hexagonal Na3Bi in P63/mmc by PBE => unit-cell volume 240.7 Å³, number of atoms in the cell 8
tetragonal BaPd2Sb2 in I4/mmm by PBEsol => unit-cell volume (Z = 2) 241.4 Å³, volume per atom 24.14 Å³
tetragonal CaB2Te4 in I4/m by PBEsol => unit-cell volume (14 atoms) 372.7 Å³
Hf2SnN MAX phase in P63/mmc by TM => unit-cell volume (8 atoms) 130.6 Å³
B2 CoFe in Pm-3m by PBEsol => unit-cell volume 22.19 Å³, number of atoms in the cell 2
MnCu in P4/mmm by HSE06 (remark: doubtful: it relaxed to a cell whose proportions differ from the given one's by over 8%) => unit-cell volume (2 atoms) 28.28 Å³
trigonal GaInAsSb in P3m1 by PBE => unit-cell volume 358.4 Å³, number of formula units Z 3, volume per atom 29.87 Å³
rhombohedral MgCoTi2O6 in R3 by PET-OMat-S (machine-learned potential) => unit-cell volume (hexagonal axes) 316.7 Å³, number of formula units Z 3
tetragonal Pb2Pd in I4/mmm by optB88-vdW => unit-cell volume (Z = 2) 153.3 Å³, volume per atom 25.55 Å³
trigonal ordered Ga0.5In0.5P in P3m1 by GFN1-xTB (tight binding) => unit-cell volume (4 atoms) 96.46 Å³
orthorhombic Ni3Zn3GaAs in Amm2 by PET-OMat-S (machine-learned potential) => unit-cell volume 211.8 Å³, number of formula units Z 2
α-Cd3P2 in P42/nmc by revTPSS => unit-cell volume 941.6 Å³, number of formula units Z 8
monoclinic Na2AuCuSe2 in C2/m by r²SCAN+D3(BJ)-ATM => unit-cell volume 294.4 Å³, number of atoms in the cell 12
TaOsIr in I41/amd by r2SCAN => unit-cell volume 365.3 Å³, number of formula units Z 8
orthorhombic W2MoSi6 in C222 by PET-MAD-S 1.6 (machine-learned potential) => unit-cell volume (Z = 2) 238.8 Å³, volume per atom 13.26 Å³
monoclinic LaHfFe4Si4 in C2/m by PBE => unit-cell volume 296.0 Å³, number of formula units Z 2, volume per atom 14.80 Å³